* CdGa2As2 (Cmmm, No. 65): PET-OMAD-S (machine-learned potential) unit cell volume (Z = 2) 202.9 Å³, volume per atom 20.29 Å³
* CdBe3S3Se (Amm2, No. 38): LAK unit-cell volume (16 atoms) 293.4 Å³
* AuPb2 (I4/mcm): EAM (force field) (remark: doubtful: it relaxed to a cell whose proportions differ from the given one's by over 8%) conventional cell volume (Z = 4) 316.1 Å³
* Li2BeSe2 (I-42d): r2SCAN+rVV10 cell volume 333.6 Å³, number of atoms in the cell 20, volume per atom 16.68 Å³
* CaNiGe2 (Cmcm): r2SCAN meta-GGA volume of the conventional unit cell 291.5 Å³, number of atoms in the cell 16, volume per atom 18.22 Å³
* Y2ScAlN4 (C2/m): PET-OMat-S+D3(BJ) (machine-learned potential) cell volume 193.6 Å³, number of formula units Z 2
* Cd2SiGeP3As (P1): DFT (PBEsol) cell volume 177.8 Å³, number of formula units Z 1, volume per atom 22.23 Å³
* L12 Fe3Ga (Pm-3m, No. 221): DFT (PBE) cell volume 48.87 Å³, number of atoms in the cell 4, volume per atom 12.22 Å³
* HfRhPt (P63/mmc, No. 194): revTPSS conventional cell volume 95.89 Å³, number of atoms in the cell 6
* CdAlBO4 (I-4, No. 82): r2SCAN meta-GGA cell volume (Z = 2) 158.3 Å³
* Sc3InBi2O4 (Amm2, No. 38): DFT-LDA cell volume (Z = 2) 339.3 Å³
* AlB3O6 (C2/c): r2SCAN meta-GGA conventional cell volume (80 atoms) 582.4 Å³
* Mn2BiI (P3m1): PBE+U cell volume 118.0 Å³, number of formula units Z 1
* NaLiHgS2 (P3m1, No. 156): r2SCAN meta-GGA unit cell volume 103.7 Å³, number of formula units Z 1
* Zr2AuGa3 (R-3m, No. 166): SOGGA11 volume of the conventional unit cell (hexagonal axes, Z = 3) 324.9 Å³, volume per atom 18.05 Å³
* ZrAgZn2 (Fm-3m, No. 225): PET-OMat-S (machine-learned potential) cell volume (16 atoms) 272.7 Å³, volume per atom 17.04 Å³